tetragonal La<sub>2</sub>Ni<sub>4</sub>CoSi<sub>3</sub> (space group P-4m2, #115) / WC (remark: another spin order may be lower) / net moment per formula unit 2.23 μB
tetragonal Zr<sub>3</sub>Ge<sub>2</sub> (space group P4/mbm, #127) / DFT-r2SCAN / net moment per formula unit 0.00 μB
LuBi3O6 (space group P31c) / DFT-r2SCAN / net moment per formula unit 0.00 μB
BiInS2 (space group P-3m1) / optB86b-vdW / net moment per formula unit 0.00 μB
Fe3Al (space group Fm-3m) / DFT-r2SCAN / net moment per formula unit 7.42 μB
orthorhombic Ba<sub>2</sub>Fe<sub>3</sub>NiAs<sub>4</sub> (space group Ibam, #72) / DFT-r2SCAN / net moment per formula unit 0.00 μB
orthorhombic BaPbBi<sub>4</sub>Nb<sub>4</sub>O<sub>18</sub> (space group Amm2, #38) / DFT-HSE06 / net moment per formula unit 0.00 μB
orthorhombic Sr<sub>2</sub>CuAuAs<sub>2</sub> (space group Pmm2, #25) / r2SCAN+rVV10 / net moment per formula unit 0.00 μB
monoclinic KMnVO<sub>4</sub> (space group P2<sub>1</sub>/c, #14) / r2SCAN+U / net moment per formula unit 0.00 μB
tetragonal CrTaC<sub>2</sub> (space group P4/mmm, #123) / DFT-PBE (remark: another spin order may be lower) / net moment per formula unit 2.24 μB
orthorhombic Ga<sub>2</sub>Mo<sub>3</sub>N<sub>6</sub> (space group Cmcm, #63) / DFT-r2SCAN / net moment per formula unit 0.00 μB
WMn (space group R-3m) / DFT-PBEsol (remark: not the ground state) / net moment per formula unit 1.45 μB
monoclinic Ni<sub>2</sub>Ge<sub>3</sub>O<sub>8</sub> (space group C2/m, #12) / DFT-HSE06 (remark: other calculations of this phase find no net moment) / net moment per formula unit 4.00 μB
orthorhombic TiTaO<sub>4</sub> (space group Cmmm, #65) / DFT-r2SCAN / net moment per formula unit 0.76 μB
Rb2VCl6 (space group Immm) / r2SCAN+U+rVV10 / net moment per formula unit 1.00 μB
L12 FeNi3 (space group Pm-3m) / DFT-PBE / net moment per formula unit 4.82 μB
Ni2(SeO3)F2 (space group Pnma) / r2SCAN+U / net moment per formula unit 0.00 μB
trigonal Ca<sub>2</sub>Au<sub>6</sub>Sb (space group P-3, #147) / DFT-r2SCAN / net moment per formula unit 0.00 μB
ThAu2Al2 (space group P4/nmm) / DFT-r2SCAN / net moment per formula unit 0.00 μB
orthorhombic YAuAl (space group Pnma, #62) / DFT-PBE / net moment per formula unit 0.00 μB
As4SeS2 (space group Pnma) / r2SCAN+rVV10 / net moment per formula unit 0.00 μB
TaMoCN (space group Pmm2) / DFT-r2SCAN / net moment per formula unit 0.00 μB
monoclinic P<sub>3</sub>O<sub>5</sub>F<sub>3</sub> (space group Cm, #8) / r2SCAN+D4 / net moment per formula unit 0.00 μB
orthorhombic LaBiSnO<sub>6</sub> (space group Pna2<sub>1</sub>, #33) / r2SCAN+rVV10 / net moment per formula unit 0.00 μB